DFT results

Task: estimate the r2SCAN result for Sc2FeAl4Si2 (I4/mmm).
Answer: unit-cell volume (18 atoms) 298.8 Å³

Q: What does r2SCAN+D3(BJ) give for GeBr4 (I-42m)?
A: The unit-cell volume (10 atoms) is 345.7 Å³.

Task: estimate the r2SCAN result for WInO4 (No. 65).
Answer: unit-cell volume 145.5 Å³ and number of atoms in the cell 12

Q: What does PBE give for PtSiO4 (No. 63)?
A: The unit-cell volume is 269.8 Å³ and the number of formula units Z is 4.

Task: estimate the r2SCAN result for ScGa5B6O18 (No. 147).
Answer: unit-cell volume 264.0 Å³ and number of atoms in the cell 30

Task: estimate the HSE06+D3(BJ) result for In2Sb2Te5Se (No. 6).
Answer: unit-cell volume 288.8 Å³ and number of formula units Z 1

Q: What does PBEsol give for GeC5 (P3m1)?
A: The unit-cell volume is 45.66 Å³ and the number of formula units Z is 1.

Q: What does PBE give for beta-BiAgSe2?
A: The unit-cell volume (hexagonal axes) is 303.1 Å³ and the number of atoms in the cell is 12.

Q: What does r2SCAN+rVV10 give for InCs4I5 (No. 166)?
A: The unit-cell volume (hexagonal axes) is 1337 Å³, the number of formula units Z is 3 and the volume per atom is 44.56 Å³.

Q: What does HSE06 give for Bi2SrO6 (No. 162)?
A: The unit-cell volume (Z = 1) is 143.8 Å³.

Task: estimate the PET-OMat-S (machine-learned potential) result for Ta15Ti (No. 221).
Answer: unit-cell volume 290.9 Å³, number of formula units Z 1 and volume per atom 18.18 Å³

Q: What does MACE-MPA-0 (machine-learned potential) give for GeSiO4 (I41md)?
A: The unit-cell volume is 213.1 Å³ and the number of formula units Z is 4.